DFT results

RhCu$_{2}$Al$_{4}$ (space group Cmmm)
functional: LDA
lowest zone-center optical phonon frequency (negative if imaginary): 99.00 cm⁻¹